Within GGA-PBEsol, hexagonal zirconium nitride (ZrN) (space group P-62m, hexagonal) (+1.2% biaxial strain in the (0001) plane) is found to have a lowest optical phonon at the zone centre (negative if imaginary) of 137.8 cm⁻¹.

the 1L SnSe2/TaN(100) interface was studied in r²SCAN+rVV10 (remark: the sheet didn't stay whole), where its spacing equals 2.443 Å, its work function of the contact equals 3.182 eV and its change of vacuum level on adding the sheet equals 1.930 eV.